{"compound": "orthorhombic AlInN2(010) [wurtzite (10-10)]/cubic PbTe(100)", "method": "r2SCAN+rVV10", "work of separation [J/m2]": 0.98, "minimum interfacial distance [Å]": 2.34, "interfacial dipole shift [eV]": -0.05}
{"compound": "P-3m1 La2O2Se(0001) on F-43m GaAs(111)A, fit 2", "method": "r2SCAN+rVV10", "work of separation [J/m2]": 1.19, "minimum interfacial distance [Å]": 2.02, "interfacial dipole shift [eV]": -1.56}
{"compound": "rhombohedral Bi3Se4(0001)/cubic V3Sb(111)", "method": "r2SCAN+rVV10", "work of separation [J/m2]": 2.84, "minimum interfacial distance [Å]": 2.37, "contact potential difference [eV]": 1.18}
{"compound": "rhombohedral ScCl3(0001)/hexagonal MoSe2(0001)", "method": "r2SCAN+rVV10", "work of separation [J/m2]": 0.208, "minimum interfacial distance [Å]": 3.59, "interfacial dipole shift [eV]": -0.0311}
{"compound": "tetragonal MoSi2(001)/hexagonal Mg(0001), coincidence cell 3", "method": "r2SCAN+rVV10", "work of separation [J/m2]": 2.09, "minimum interfacial distance [Å]": 2.57, "contact potential difference [eV]": 0.778}
{"compound": "Ta(110) on Mg-ended MgB2(0001) (aluminium diboride structure)", "method": "r2SCAN+rVV10", "remark": "this method failed its lab check", "work of separation [J/m2]": 3.25, "W_ad (capped at 2γ_metal) [J/m2]": 3.25, "Young's contact angle [deg]": 82}
{"compound": "R-3m Ge4As2Te7(0001) on P3121 Te(10-10)", "method": "r2SCAN+rVV10", "work of separation [J/m2]": 0.254, "minimum interfacial distance [Å]": 3.49}
{"compound": "tetragonal Ca4As2O(001)/cubic SrSe(100)", "method": "r2SCAN+rVV10", "work of separation [J/m2]": 1.20, "minimum interfacial distance [Å]": 2.86, "interfacial dipole shift [eV]": -0.07}
{"compound": "orthorhombic SiS2(010)/rhombohedral CaCO3(10-14)", "method": "r2SCAN+rVV10", "work of separation [J/m2]": 0.29, "minimum interfacial distance [Å]": 2.96, "interfacial dipole shift [eV]": -0.25}
{"compound": "rhombohedral RbNdO2(0001)/hexagonal MoTe2(0001)", "method": "r2SCAN+rVV10", "work of separation [J/m2]": 0.286, "minimum interfacial distance [Å]": 3.89, "interfacial dipole shift [eV]": -2.42}
{"compound": "HfO2(010) (Pbca)/antifluorite Na2O(110)", "method": "r2SCAN+rVV10", "work of separation [J/m2]": 2.01, "minimum interfacial distance [Å]": 2.04, "interfacial dipole shift [eV]": 3.81}
{"compound": "A15 W(100)/columbite-type CaNb2O6(010)", "method": "r2SCAN+rVV10", "remark": "this method failed a lab check: work of separation", "work of separation [J/m2]": 2.32}
{"compound": "Cr(110)/β-gallia-type Al2O3(100) interface", "method": "r2SCAN+rVV10", "remark": "this method failed a lab check: a work of adhesion's change between two substrates", "work of separation [J/m2]": 0.800, "W_ad (capped at 2γ_metal) [J/m2]": 0.797, "Young's contact angle [deg]": 138, "measured": "Cr on Al2O3: work of adhesion = 2.02 J/m² (single crystal, (0001) face, liquid metal)"}
{"compound": "Pnma CaMnO3(010) on P21 HfZrO4(001) [ferroelectric hafnia (100)]", "method": "r2SCAN+rVV10", "work of separation [J/m2]": 2.52, "minimum interfacial distance [Å]": 1.91, "interfacial dipole shift [eV]": 1.16}
{"compound": "body-centered cubic V(100)/CsCl-type VTc(100), coincidence cell 2", "method": "r2SCAN+rVV10", "work of separation [J/m2]": 7.48, "minimum interfacial distance [Å]": 2.59, "contact potential difference [eV]": -0.183}
{"compound": "cubic TaC(100)/monoclinic ScTaO4(010)", "method": "r2SCAN+rVV10", "remark": "this method failed a lab check: work of separation", "work of separation [J/m2]": 1.13}